compound & symmetry & functional & remark & result \\
\hline
Sr3Ge2B6O16 & P-1, #2 & r²SCAN & - & ε_inf 2.92; lattice contribution to the static dielectric constant 5.48; refractive index (RI) 1.71; birefringence Δn 0.051; reflectance in the transparent region below the gap 0.068; clamped-ion polarisability 27.5 Å³ per formula unit \\
glassy Fe84B16 (at.%) & - & r²SCAN & a learned potential made the glass & mass density (ρ) 7.413 g/cc; ⟨CN⟩ 12.31; mean bond distance 2.498 Å; energy of formation ΔEf 0.052 eV per atom \\